* Pt3Au (Pm-3m): DFT-PBEsol unit cell volume (Z = 1) 61.96 Å³
* cubic ScN: DFT (LDA) conventional cell volume (Z = 4) 87.21 Å³
* Cr₂N (P3̄1m): PBE+D3 volume of the unit cell (Z = 3) 85.14 Å³
* CuAl2-type Ta2Ni (I4/mcm): EAM (force field) unit-cell volume 185.2 Å³, number of atoms in the cell 12
* Ni₃As₄O₈ (P4̄2₁c): r2SCAN+U unit cell volume 372.3 Å³, number of atoms in the cell 30
* Pt₂Hg₂O₇ (Fd3̄m): SCAN cell volume 1050 Å³, number of atoms in the cell 88
* TiCu₂Rb₂S₄ (P4₂/mcm): r2SCAN+D4 unit cell volume (18 atoms) 409.1 Å³
* CuRuTi₂ (P4/mmm): DFT-PBE unit cell volume 58.40 Å³, number of formula units Z 1
* CoMnNi4 (Pm): DFT-r2SCAN unit-cell volume 66.38 Å³, number of formula units Z 1, volume per atom 11.06 Å³
* NaSi₂BO₆ (P4₃): DFT-r2SCAN unit-cell volume (Z = 4) 458.4 Å³
* WNb₄ (I4/m): PET-OMat-S (machine-learned potential) cell volume 178.0 Å³, number of atoms in the cell 10
* Ni₂TiSi₆ (P3̄m1): DFT-r2SCAN volume of the conventional unit cell (Z = 1) 126.7 Å³
* MgZn2Br6·6H2O (Immm): r2SCAN+rVV10 unit cell volume 817.0 Å³, number of formula units Z 2, volume per atom 15.13 Å³
* Al4SbAs3 (P-43m): DFT-PBEsol unit cell volume 195.5 Å³, number of formula units Z 1, volume per atom 24.44 Å³
* AuNCO (P2₁/m): HSE06+D3 unit cell volume (Z = 2) 134.0 Å³
* InC₂ (P2₁/m): r2SCAN+rVV10 unit cell volume (72 atoms) 1053 Å³
* InLu₃C (Pm3̄m): DFT-r2SCAN cell volume V (5 atoms) 107.5 Å³
* W: DFT (LDA) unit cell volume 30.78 Å³, number of atoms in the cell 2
* NbKS₂ (P6₃/mmc): rev-vdW-DF2 unit-cell volume (8 atoms) 159.2 Å³
* chalcopyrite AlCuTe₂: PET-OMAD-S (machine-learned potential) conventional cell volume (Z = 4) 431.6 Å³
* HfNbB3 (Cmcm): DFT-r2SCAN unit cell volume (20 atoms) 209.8 Å³
* fluorite-type BaCl₂: r2SCAN+rVV10 unit cell volume 387.6 Å³, number of atoms in the cell 12
* Zn₄Hg₂S₃Se₃ (P3m1): Stillinger-Weber (force field) unit cell volume (12 atoms) 276.4 Å³
* Sn₂HgMgP₄ (I4̄): PBEsol+D3 unit cell volume 391.8 Å³, number of formula units Z 2
* Na₅RbAs₂ (Immm): r2SCAN0 unit cell volume 503.7 Å³, number of formula units Z 2
* Sn₂CaTe₃ (P3̄m1): TM unit cell volume 190.3 Å³, number of atoms in the cell 6
* PbMn₃ (Fm3̄m): r2SCAN+rVV10 (remark: not the ground state) volume of the unit cell (Z = 4) 279.8 Å³
* GaZn₄Au₃Y₂ (P4̄m2): DFT-r2SCAN conventional cell volume (Z = 1) 189.2 Å³
* AlNiNbTa (F4̄3m): r2SCAN+rVV10 volume of the unit cell (Z = 4) 245.2 Å³
* Nb4PBr (P4mm): MACE-MPA-0 (machine-learned potential) unit cell volume 117.0 Å³, number of atoms in the cell 6
* AlGa₅N₃Sb₃ (Pm): DFT-PBE cell volume (12 atoms) 273.8 Å³
* Sn₄O (Pm3̄m): r2SCAN+rVV10 volume of the conventional unit cell 114.5 Å³, number of formula units Z 1, volume per atom 22.90 Å³